Simulation summary

Calculations on monoclinic Li$_2$AgReCl$_8$ in P2/m with r²SCAN+rVV10 yield a hole mass (along b) of 0.90 m_e, a hole mass (along a) of 1.9 m_e and a hole mass (normal to the ab plane) of 16 m_e.
Calculations on RbTl3In2Br6 in C2/m with r²SCAN+rVV10 yield a hole mass (at 3° from [10−1]) of 0.49 m_e, a hole mass (at 3° from [101]) of 0.63 m_e and a hole mass (along b) of 0.93 m_e.
With r²SCAN+rVV10, we obtain for rhombohedral Cd$_4$TeSe$_3$ in R3m a hole mass (in the ab plane) of 0.52 m_e.
Calculations on monoclinic C$_{11}$H$_{11}$ClN$_2$O in P2$_1$ with r²SCAN+rVV10 yield a hole mass (along b) of 4.7 m_e and a hole mass (at 24° from a) of 16 m_e.
With r²SCAN+rVV10, we obtain for RbLiNpS3 in Cmcm a hole mass (along a) of 2.0 m_e and a hole mass (along c) of 7.8 m_e.
Calculations on BiZrNbO6 in P-31c with r2SCAN yield a hole mass (in the ab plane) of 0.57 m_e and a hole mass (along c) of 0.65 m_e.
With r2SCAN, we obtain for Y6WO12 in R-3 a hole mass (in the ab plane) of 2.9 m_e and a hole mass (along c) of 9.1 m_e.
With r²SCAN+rVV10, we obtain for monoclinic AuGaTe in P2$_1$/c a hole mass (at 12° from a) of 0.11 m_e, a hole mass (along b) of 0.41 m_e and a hole mass (at 12° from the normal to the ab plane) of 1.5 m_e.
Calculations on hexagonal Sm$_3$FeAlS$_7$ in P6$_3$ with r2SCAN yield a hole mass (in the ab plane) of 18 m_e and a hole mass (along c) of 1.7 m_e.
With r²SCAN+rVV10, we obtain for tetragonal Mg$_2$SiSe$_4$ in I$\bar{4}$2m a hole mass (in the ab plane) of 1.3 m_e and a hole mass (along c) of 2.3 m_e.
Calculations on triclinic Zr$_2$ON$_2$ in P1 with r2SCAN yield a hole mass (at 10° from [101]) of 1.6 m_e, a hole mass (at 12° from [110]) of 3.7 m_e and a hole mass (at 10° from [011]) of 5.0 m_e.
With r2SCAN, we obtain for monoclinic RbHg$_3$F$_7$ in C2/m a hole mass (along b) of 2.8 m_e, a hole mass (at 13° from the normal to the ab plane) of 3.3 m_e and a hole mass (at 13° from a) of 7.2 m_e.
Calculations on double perovskite Sr2MgUO6 with r2SCAN yield a hole mass (at 6° from c) of 4.2 m_e, a hole mass (along b) of 5.0 m_e and a hole mass (at 6° from the normal to the bc plane) of 14 m_e.
Calculations on tetragonal Eu$_2$IrH$_5$ in I4mm with r2SCAN yield a hole mass (in the ab plane) of 34 m_e.
Calculations on rhombohedral SrBi$_2$PtO$_6$ in R3 with r2SCAN yield a hole mass (in the ab plane) of 3.1 m_e and a hole mass (along c) of 3.5 m_e.
With r2SCAN, we obtain for tetragonal ReAlGe in I4mm a hole mass (in the ab plane) of 0.24 m_e and a hole mass (along c) of 41 m_e.
With r²SCAN+rVV10, we obtain for monoclinic CsRbAuSb in P2$_1$/m a hole mass (at 2° from a) of 1.3 m_e, a hole mass (along b) of 1.7 m_e and a hole mass (at 2° from the normal to the ab plane) of 13 m_e.
Calculations on Cs3AcAs2O6 in P-3m1 with r2SCAN yield a hole mass (in the ab plane) of 1.9 m_e and a hole mass (along c) of 1.3 m_e.
With r2SCAN, we obtain for SrTmSi4N7 in P63mc a hole mass (in the ab plane) of 6.1 m_e and a hole mass (along c) of 0.80 m_e.
With r²SCAN+rVV10, we obtain for monoclinic Cs$_6$Au$_2$Br$_3$Cl in C2/m a hole mass (along b) of 3.0 m_e and a hole mass (at 2° from c) of 14 m_e.
With r2SCAN, we obtain for orthorhombic CsAgInF$_6$ in Imma a hole mass (along c) of 4.8 m_e, a hole mass (along b) of 7.0 m_e and a hole mass (along a) of 13 m_e.
Calculations on weberite-type Ag2NiCrF7 in Imma with r²SCAN+U yield a hole mass (along a) of 5.4 m_e, a hole mass (along b) of 8.9 m_e and a hole mass (along c) of 12 m_e.
With r2SCAN, we obtain for Ba3CuSb2O9 in C2/m a hole mass (along b) of 0.72 m_e and a hole mass (at 25° from [10−1]) of 12 m_e.
With r²SCAN+rVV10, we obtain for monoclinic RbGeBrF$_2$ in P2$_1$/m a hole mass (along a) of 0.75 m_e, a hole mass (along b) of 5.7 m_e and a hole mass (normal to the ab plane) of 49 m_e.